{"compound": "Sr2Te3O8", "space_group": "C2/c", "system": "n-type carriers", "method": "r2SCAN + SOC", "S at carrier concentration 1e+18 cm⁻³ and T = 900 K [μV K⁻¹]": -739, "S at carrier concentration 1e+19 cm⁻³ and T = 900 K [μV K⁻¹]": -540, "S at carrier concentration 1e+20 cm⁻³ and T = 900 K [μV K⁻¹]": -342, "S at carrier concentration 1e+21 cm⁻³ and T = 900 K [μV K⁻¹]": -144}
{"compound": "K2SrCeSe4", "space_group": "P2/m", "system": "calculated at 600 K", "method": "r2SCAN+rVV10", "median mean free path (MFP) of heat-conducting phonons [nm]": 9.6, "median phonon group velocity (heat-carrying modes) [km s⁻¹]": 1.8, "median relaxation time of heat-carrying phonons [ps]": 5.2}
{"compound": "Y3TaO7", "space_group": "C2221", "method": "a fit to the RPA's screening (on r2SCAN's bands)", "screening parameter μ [Å⁻¹]": 1.42}
{"compound": "MnCo5", "space_group": "P-62m", "method": "r2SCAN", "E_f [eV/atom]": 0.09}
{"compound": "MgTiSb2O8", "space_group": "Cmm2", "method": "DD-r2SCANH with spin-orbit coupling", "theoretical VBM–CBM gap [eV]": 4.48}
{"compound": "LaYCu2GeSi", "space_group": "P3m1", "method": "r2SCAN", "Cu 3d orbital occupancy per atom": 9.7, "centroid of the occupied Cu 3d PDOS (E_F = 0) [eV]": -3.43, "Ge 4s orbital occupancy per atom": 1.4, "centroid of the occupied Ge 4s PDOS (E_F = 0) [eV]": -8.76, "Ge 4p orbital occupancy per atom": 3.4, "centroid of the occupied Ge 4p PDOS (E_F = 0) [eV]": -2.42}
{"compound": "MgHg2Te3", "space_group": "Cmc21", "system": "Hg vacancy defect (v_Hg)", "method": "r2SCAN+rVV10 with HSE06 band edges", "(2+/0) level relative to the valence band maximum [eV]": 0.21, "(2+/0) level's depth below the conduction band minimum [eV]": 0.92, "(0/2-) level relative to the valence band maximum [eV]": 0.32, "(0/2-) level's depth below the conduction band minimum [eV]": 0.81}
{"compound": "Na2YIrO6", "space_group": "P21/c", "method": "r2SCAN", "theoretical E_g (with SOC) [eV]": 0.00}